## Rh3IrGa4 intermetallic [P4/mmm, #123]
DFT (r2SCAN) results
modulus of rigidity: 66.2 GPa
modulus of elasticity: 180 GPa
Poisson's ratio (μ): 0.36
density: 11.9 g/cm³
bulk modulus B: 219 GPa
universal anisotropy index (5G_V/GR + KV/KR − 6): 0.31

## Na5Au3 [I4/mcm]
DFT (r2SCAN) results
ρλ along the worst axis: 29.2 ×10⁻¹⁶ Ω m²

## ZrGeO4 [I4_1/a, #88]
optB86b-vdW results
E_form: -2.74 eV atom⁻¹

## NH4NiPO4·6H2O [Pmn2_1, #31]
r²SCAN+U+rVV10 results
net spin moment: 0.07 μ_B/atom

## barium indium germanide (BaIn2Ge2) [P-3m1, #164]
DFT (r2SCAN) results
remark: metallic, and in good metals electrons carry most of the heat
bulk-to-shear modulus ratio: 1.69
P-wave velocity VP: 3.73 km s⁻¹
vt: 2.14 km s⁻¹
average acoustic velocity: 2.38 km s⁻¹
Debye temperature: 232 K
theoretical minimum κL: 0.48 W/(m·K)

## lithium erbium oxide (LiErO2) [I4_1/amd, #141], (001) facet, top layer O, then LiEr, from the bulk band edges
hybrid DFT (HSE06) results
remark: 4f levels left out
surface ionization potential (IP): 5.20 eV

## lithium lead uranium chloride (LiPbUCl6) [P-31c, #163]
r²SCAN+U results
V/N: 28.4 Å³ per atom

## Cs3FCl2 [P-3m1, #164]
DFT (PBEsol) results
static dielectric constant: 7.6